Calculated properties

When Sc3Mg3In2 [Pm] is calculated with r2SCAN, the volume-normalized absorption cross section of a small nanosphere in water (400–700 nm) is 18 μm²/μm³ and the volume-normalized absorption cross section of a small nanosphere in water (700–1350 nm) is 5.3 μm²/μm³.
We ran r2SCAN on CaRh4Sn6 [I-42m] and found that its volume-normalized absorption cross section of a small nanosphere in water (400–700 nm) is 10 μm²/μm³ and its volume-normalized absorption cross section of a small nanosphere in water (700–1350 nm) is 4.4 μm²/μm³.
We ran r2SCAN on Sc12Ni5Al [Immm] and found that its volume-normalized absorption cross section of a small nanosphere in water (400–700 nm) is 19 μm²/μm³ and its volume-normalized absorption cross section of a small nanosphere in water (700–1350 nm) is 5.2 μm²/μm³.
We ran r2SCAN on Zr5TiPd4 [P4/mmm] and found that its volume-normalized absorption cross section of a small nanosphere in water (400–700 nm) is 23 μm²/μm³ and its volume-normalized absorption cross section of a small nanosphere in water (700–1350 nm) is 4.2 μm²/μm³.
We ran r2SCAN on Mg2Pd5As [Pbam] and found that its volume-normalized absorption cross section of a small nanosphere in water (400–700 nm) is 18 μm²/μm³ and its volume-normalized absorption cross section of a small nanosphere in water (700–1350 nm) is 4.7 μm²/μm³.
When MnPt2Cu [P4/mmm] is calculated with r2SCAN, the volume-normalized absorption cross section of a small nanosphere in water (400–700 nm) is 13 μm²/μm³ and the volume-normalized absorption cross section of a small nanosphere in water (700–1350 nm) is 5.0 μm²/μm³.
We ran r2SCAN+rVV10 on BaInGeF [P4/nmm] and found that its volume-normalized absorption cross section of a small nanosphere in water (400–700 nm) is 8.8 μm²/μm³ and its volume-normalized absorption cross section of a small nanosphere in water (700–1350 nm) is 0.76 μm²/μm³.
When La2YMg3Ir2Pt [Amm2] is calculated with r2SCAN, the volume-normalized absorption cross section of a small nanosphere in water (400–700 nm) is 16 μm²/μm³ and the volume-normalized absorption cross section of a small nanosphere in water (700–1350 nm) is 4.9 μm²/μm³.
We ran r2SCAN on eta-carbide Nb4Ni2C and found that its volume-normalized absorption cross section of a small nanosphere in water (400–700 nm) is 11 μm²/μm³ and its volume-normalized absorption cross section of a small nanosphere in water (700–1350 nm) is 4.0 μm²/μm³.
When Sc3ZnO [P63/m] is calculated with r2SCAN, the volume-normalized absorption cross section of a small nanosphere in water (400–700 nm) is 20 μm²/μm³ and the volume-normalized absorption cross section of a small nanosphere in water (700–1350 nm) is 7.0 μm²/μm³.
We ran r2SCAN on MgNi4In [F-43m] and found that its volume-normalized absorption cross section of a small nanosphere in water (400–700 nm) is 26 μm²/μm³ and its volume-normalized absorption cross section of a small nanosphere in water (700–1350 nm) is 4.1 μm²/μm³.
When Y4SiS3 [Pm-3m] is calculated with r2SCAN, the volume-normalized absorption cross section of a small nanosphere in water (400–700 nm) is 23 μm²/μm³ and the volume-normalized absorption cross section of a small nanosphere in water (700–1350 nm) is 17 μm²/μm³.
We ran r2SCAN on NdCrAsO [P4/nmm] and found that its volume-normalized absorption cross section of a small nanosphere in water (400–700 nm) is 9.6 μm²/μm³ and its volume-normalized absorption cross section of a small nanosphere in water (700–1350 nm) is 10 μm²/μm³.
We ran r2SCAN on YPd2Zn3 [P6/mmm] and found that its volume-normalized absorption cross section of a small nanosphere in water (400–700 nm) is 31 μm²/μm³ and its volume-normalized absorption cross section of a small nanosphere in water (700–1350 nm) is 3.5 μm²/μm³.
We ran r2SCAN on SrPtSi3 [I4mm] and found that its volume-normalized absorption cross section of a small nanosphere in water (400–700 nm) is 16 μm²/μm³ and its volume-normalized absorption cross section of a small nanosphere in water (700–1350 nm) is 5.3 μm²/μm³.
When La2IrZn [Amm2] is calculated with r2SCAN, the volume-normalized absorption cross section of a small nanosphere in water (400–700 nm) is 17 μm²/μm³ and the volume-normalized absorption cross section of a small nanosphere in water (700–1350 nm) is 6.5 μm²/μm³.
We ran r2SCAN on Sc2Pt3Si2 [Pbam] and found that its volume-normalized absorption cross section of a small nanosphere in water (400–700 nm) is 11 μm²/μm³ and its volume-normalized absorption cross section of a small nanosphere in water (700–1350 nm) is 2.8 μm²/μm³.
We ran r2SCAN on CaMg4Pd15 [P4/mmm] and found that its volume-normalized absorption cross section of a small nanosphere in water (400–700 nm) is 18 μm²/μm³ and its volume-normalized absorption cross section of a small nanosphere in water (700–1350 nm) is 5.6 μm²/μm³.
When LiFe6Ge5 [R-3m] is calculated with r2SCAN, the volume-normalized absorption cross section of a small nanosphere in water (400–700 nm) is 14 μm²/μm³ and the volume-normalized absorption cross section of a small nanosphere in water (700–1350 nm) is 4.8 μm²/μm³.
We ran r2SCAN on Ca6PtAg [Amm2] and found that its volume-normalized absorption cross section of a small nanosphere in water (400–700 nm) is 59 μm²/μm³ and its volume-normalized absorption cross section of a small nanosphere in water (700–1350 nm) is 5.9 μm²/μm³.
We ran r2SCAN on Mg3GaN [Pm-3m] and found that its volume-normalized absorption cross section of a small nanosphere in water (400–700 nm) is 35 μm²/μm³ and its volume-normalized absorption cross section of a small nanosphere in water (700–1350 nm) is 4.4 μm²/μm³.
We ran r2SCAN on Ca3Rh2Cu [P4/mmm] and found that its volume-normalized absorption cross section of a small nanosphere in water (400–700 nm) is 34 μm²/μm³ and its volume-normalized absorption cross section of a small nanosphere in water (700–1350 nm) is 5.0 μm²/μm³.
When Zr2AuIn [I4/mmm] is calculated with r2SCAN, the volume-normalized absorption cross section of a small nanosphere in water (400–700 nm) is 17 μm²/μm³ and the volume-normalized absorption cross section of a small nanosphere in water (700–1350 nm) is 7.1 μm²/μm³.
We ran r2SCAN on Sr2PdAu3Ga4 [P-4m2] and found that its volume-normalized absorption cross section of a small nanosphere in water (400–700 nm) is 26 μm²/μm³ and its volume-normalized absorption cross section of a small nanosphere in water (700–1350 nm) is 4.1 μm²/μm³.